Calculated properties

monoclinic SiSe2 (space group P2_1/c), Se antisite on the Si site, 4e site at (0.34, 0.15, 0.72), most favorable growth conditions for the defect by r2SCAN+rVV10 with HSE06 band edges -> formation energy with Fermi level at valence band top (charge +2) 0.43 eV, formation energy with Fermi level at valence band top (charge +1) 0.74 eV, formation energy with Fermi level at valence band top (charge 0) 1.21 eV, formation energy with Fermi level at valence band top (charge -1) 3.20 eV, formation energy with Fermi level at valence band top (charge -2) 5.72 eV